{"compound": "CuK2S4V", "space_group": "No. 70", "method": "r²SCAN+rVV10", "phonon contribution to the entropy (T = 50 K) [J/(mol K)]": 32.8, "phonon contribution to the entropy (T = 100 K) [J/(mol K)]": 93.6, "phonon contribution to the entropy (T = 200 K) [J/(mol K)]": 191.2, "phonon contribution to the entropy (T = 298 K) [J/(mol K)]": 260.0, "phonon contribution to the entropy (T = 600 K) [J/(mol K)]": 392.0, "phonon contribution to the entropy (T = 1000 K) [J/(mol K)]": 492.0}
{"compound": "Ca3MgZn3", "space_group": "No. 11", "method": "r2SCAN", "E above hull [meV atom⁻¹]": 41, "cohesive energy E_c [eV atom⁻¹]": 1.97, "DOS at the Fermi level [per eV per atom]": 0.67, "γ_bare [mJ/(mol K²)]": 10.99, "crystal density [g/cc]": 2.97}
{"compound": "Ba3Ir4Si16", "space_group": "No. 139", "method": "r2SCAN", "E above hull [meV atom⁻¹]": 83, "cohesive energy E_c [eV atom⁻¹]": 5.16, "DOS at the Fermi level [per eV per atom]": 0.56, "γ_bare [mJ/(mol K²)]": 30.1, "crystal density [g/cc]": 6.29, "formation enthalpy with spin-orbit coupling [eV atom⁻¹]": -0.409}
{"compound": "La6GeP2Se3", "space_group": "C2/m", "method": "r²SCAN+rVV10", "E above hull [meV atom⁻¹]": 2, "cohesive energy E_c [eV atom⁻¹]": 5.70, "DOS at the Fermi level [per eV per atom]": 0.34, "γ_bare [mJ/(mol K²)]": 9.5, "crystal density [g/cc]": 5.86}